DFT results

Formula, Space group, Theory, Result
NdRhSi2, Cmcm, DFT (r2SCAN), unscreened Drude plasma energy 4.92 eV; lowest unscreened intraband plasma energy over electric-field directions 2.99 eV; position of the lowest plasmon resonance 16.29 eV; solar energy absorption of an opaque layer 44 %; visible light transmission (VLT) through a 10 nm film 32 %; bandwidth of hyperbolic dispersion 0.00 eV
Sr2AuGe, P4/mmm, DFT (r2SCAN), unscreened Drude plasma energy 4.00 eV; lowest unscreened intraband plasma energy over electric-field directions 3.08 eV; position of the lowest plasmon resonance 2.38 eV; width of the transparent window on the high-energy side of the plasmon 0.00 eV; −ε_1/ε_2 at 633 nm 0.76; solar energy absorption of an opaque layer 40 %